Simulation summary

[r2SCAN+U] trigonal Ni1 O6 Sn1 Te1 (P-31c), (0001)-oriented surface, a half-occupied layer of Sn termination above 3 O: position of filled surface states above the valence band edge = 0.48 eV, lowest empty surface level below the bottom of the conduction band = 0.21 eV, mean in-plane tensile surface stress = 0.6 N/m